DFT results

- Er₂Mg₂Ru [I4/mmm, #139], (103) surface, terminated by a half-occupied layer of Ru over Er: DFT (r2SCAN) scalar surface stress ½ Tr f (positive if tensile) 0.3 N/m
- Co2Ga3 [P-3m1], (0001) surface, ending in Ga over Co: DFT (r2SCAN) scalar surface stress ½ Tr f (positive if tensile) 1.5 N/m
- LaTiAsO₂ [Cmcm, #63], (001) surface, terminated by a half-occupied layer of LaAs over O: DFT (r2SCAN) scalar surface stress ½ Tr f (positive if tensile) 0.0 N/m
- Zr₄GeSi [P4/mcc, #124], (001) surface, terminated by a half-occupied layer of GeSi over 4 Zr: DFT (r2SCAN) scalar surface stress ½ Tr f (positive if tensile) 1.5 N/m